Calculated properties

compound	space group	functional	J_d (clean limit) [MA/cm²]
HfSiAs	P4/nmm	derived from Eliashberg theory (on r2SCAN's linear response, with PBEsol's spin-orbit correction)	5.3